With r2SCAN, we obtain for Sc4MgGa5 [P4/mmm] a field gradient Vzz (Mg) of -0.42 ×10²¹ V/m², a field gradient's asymmetry (Mg) of 0.00, a quadrupole coupling size (Mg) of 2.00 MHz and a highest NQR line (Mg) of 0.601 MHz.
With HSE12, we obtain for VRh3 [Pm-3m] (+1.5% axial strain in the [111] direction) a lowest optical phonon at the zone centre (negative if imaginary) of 94.86 cm⁻¹.
Calculations on Y4RhSb [P2_1/m] with r2SCAN yield an energy of formation of -0.76 eV/atom.
Calculations on KCuO [Cmcm] with PBEsol (remark: doubtful) yield a mean electronic relative permittivity of 3.910 and a long-wavelength refractive index (mean over directions) of 1.977.